Simulation summary

PET-OMat-S+D3(BJ) (machine-learned potential) run on ordered Ge0.5Si2.5N4 in Pm finished: unit cell volume = 150.6 Å³, number of atoms in the cell = 14
HSE06 hybrid DFT run on CsHg2 in Imma (remark: doubtful: it relaxed to a cell whose proportions differ from the given one's by over 8%) finished: cell volume V (12 atoms) = 497.3 Å³
DFT (PBEsol) run on Na2SnCd2Te4 in C2/m finished: unit cell volume = 555.2 Å³, number of atoms in the cell = 18
HSE06 hybrid DFT run on Ca5In in P-1 finished: cell volume (Z = 1) = 228.9 Å³
r²SCAN+rVV10 run on PbAl4Sb4S in R3m finished: volume of the conventional unit cell (hexagonal axes) = 907.7 Å³, number of formula units Z = 3
DFT (PBE) run on YbBiSb in Amm2 finished: volume of the unit cell (Z = 4) = 346.1 Å³
r²SCAN+rVV10 run on C4H4O4 in Pc finished: volume of the conventional unit cell = 214.8 Å³, number of formula units Z = 2
r2SCAN meta-GGA run on BaAg2In2 in I4/mmm finished: cell volume V = 273.3 Å³, number of atoms in the cell = 10, volume per atom = 27.33 Å³
MACE-MPA-0 (machine-learned potential) run on HfCrRuAl in F-43m finished: conventional cell volume (16 atoms) = 247.9 Å³
r2SCAN meta-GGA run on TaW3B4 in Amm2 finished: cell volume V (Z = 2) = 168.6 Å³
DFT-LDA run on LaTa2Ge2 in I4/mmm finished: volume of the unit cell (Z = 2) = 198.4 Å³, volume per atom = 19.84 Å³
r²SCAN+rVV10 run on BiHgCl3 in P-1 finished: unit-cell volume = 267.9 Å³, number of formula units Z = 2
DFT (PBEsol) run on Ti4InN2Se in Amm2 finished: cell volume V (16 atoms) = 215.0 Å³
PET-OMAD-S (machine-learned potential) run on CaAg2 in C2/c finished: cell volume V = 267.2 Å³, number of atoms in the cell = 12, volume per atom = 22.27 Å³
r²SCAN+rVV10 run on Ca3Zr2Bi3 in P63/mcm finished: volume of the conventional unit cell (Z = 2) = 444.2 Å³
r2SCAN meta-GGA run on LiLaMg2 in F-43m finished: unit cell volume = 413.3 Å³, number of formula units Z = 4
DFT (PBEsol) run on NiAuPd3Ag in P-6m2 finished: volume of the conventional unit cell (Z = 1) = 89.67 Å³
MACE-MPA-0 (machine-learned potential) run on SrCaFeH6 in F-43m finished: unit cell volume (36 atoms) = 377.2 Å³, volume per atom = 10.48 Å³
r²SCAN+U run on ZnMo2O4 in Fd-3m finished: cell volume V (56 atoms) = 673.1 Å³
r2SCAN meta-GGA run on SrPtAuAl5 in Imm2 finished: cell volume = 307.8 Å³, number of atoms in the cell = 16
EAM (force field) run on Pt3NiAl4 in R3 finished: cell volume (hexagonal axes, Z = 3) = 355.6 Å³
r²SCAN+U run on Sr2Co2O5 in Cmmm finished: unit cell volume (18 atoms) = 227.2 Å³
r2SCAN meta-GGA run on Li2CoFe3O8 in P2/c finished: unit cell volume = 275.0 Å³, number of formula units Z = 2
r2SCAN meta-GGA run on Ir5In2GeB2 in P4/mbm finished: unit cell volume = 274.4 Å³, number of atoms in the cell = 20, volume per atom = 13.72 Å³
HSE06+D3 run on CsTiNbO5 in Pnma finished: cell volume V = 478.1 Å³, number of formula units Z = 4
r2SCAN meta-GGA run on YZrBi in I4/mmm finished: volume of the unit cell (12 atoms) = 318.8 Å³
r2SCAN meta-GGA run on TiWAl6 in P4/mmm finished: unit cell volume = 121.1 Å³, number of atoms in the cell = 8
r2SCAN meta-GGA run on Ba3MoN3 in Cmcm finished: unit cell volume (28 atoms) = 627.1 Å³
r²SCAN+D3(BJ) run on SrCuOF in P4/nmm finished: unit cell volume (8 atoms) = 106.6 Å³
DFT (PBEsol) run on hexagonal Ni3Sn finished: unit cell volume = 99.37 Å³, number of formula units Z = 2
r²SCAN+rVV10 run on KLiRhCl6 in P312 finished: unit cell volume (9 atoms) = 230.6 Å³
r²SCAN+U run on Sc3VO6 in Ibca finished: unit cell volume (80 atoms) = 921.6 Å³